Compound  Symmetry  Functional  Result
BiI3-type iron trichloride  -  r2SCAN+U+rVV10  Vzz at the Fe nucleus 0.055 ×10²¹ V/m²; EFG asymmetry parameter η at the Fe site 0.00; Vzz at the Cl nucleus -10.7 ×10²¹ V/m²; EFG asymmetry parameter η at the Cl site 0.34; magnitude of the Cl quadrupole coupling constant 21.1 MHz; highest-frequency Cl NQR line 10.8 MHz
Ca2ScIrO6  P21/c  DFT-r2SCAN  Vzz at the Ca nucleus -2.16 ×10²¹ V/m²; EFG asymmetry parameter η at the Ca site 0.04; magnitude of the Ca quadrupole coupling constant 2.13 MHz; highest-frequency Ca NQR line 0.457 MHz; Vzz at the Sc nucleus -0.72 ×10²¹ V/m²; EFG asymmetry parameter η at the Sc site 0.83
Ca2ZnSn  Amm2  DFT-r2SCAN  Vzz at the Zn nucleus 4.92 ×10²¹ V/m²; EFG asymmetry parameter η at the Zn site 0.48; magnitude of the Zn quadrupole coupling constant 14.5 MHz; highest-frequency Zn NQR line 4.17 MHz; Vzz at the Sn nucleus 7.97 ×10²¹ V/m²; EFG asymmetry parameter η at the Sn site 0.68
Sr2MnRh4Ge3  P-4m2  DFT-r2SCAN  Vzz at the Sr nucleus 0.93 ×10²¹ V/m²; EFG asymmetry parameter η at the Sr site 0.81; magnitude of the Sr quadrupole coupling constant 6.88 MHz; highest-frequency Sr NQR line 1.08 MHz; Vzz at the Mn nucleus 2.04 ×10²¹ V/m²; EFG asymmetry parameter η at the Mn site 0.00
Sr6Ag2NS  P21/c  r2SCAN+rVV10  Vzz at the Ag nucleus -4.13 ×10²¹ V/m²; EFG asymmetry parameter η at the Ag site 0.55; Vzz at the N nucleus -0.47 ×10²¹ V/m²; EFG asymmetry parameter η at the N site 0.60; magnitude of the N quadrupole coupling constant 0.234 MHz; highest-frequency N NQR line 0.211 MHz
Hf4GePN2  P-6m2  DFT-r2SCAN  Vzz at the Ge nucleus -15.1 ×10²¹ V/m²; EFG asymmetry parameter η at the Ge site 0.00; magnitude of the Ge quadrupole coupling constant 71.4 MHz; highest-frequency Ge NQR line 11.9 MHz; Vzz at the P nucleus 0.79 ×10²¹ V/m²; EFG asymmetry parameter η at the P site 0.00
Sr2RuZn6  P-3m1  DFT-r2SCAN  Vzz at the Sr nucleus 2.80 ×10²¹ V/m²; EFG asymmetry parameter η at the Sr site 0.00; magnitude of the Sr quadrupole coupling constant 20.7 MHz; highest-frequency Sr NQR line 3.44 MHz; Vzz at the Ru nucleus 0.57 ×10²¹ V/m²; EFG asymmetry parameter η at the Ru site 0.00
Pd5Au2Ga  I4/mmm  DFT-r2SCAN  Vzz at the Ga nucleus -1.37 ×10²¹ V/m²; EFG asymmetry parameter η at the Ga site 0.00; magnitude of the Ga quadrupole coupling constant 5.67 MHz; highest-frequency Ga NQR line 2.84 MHz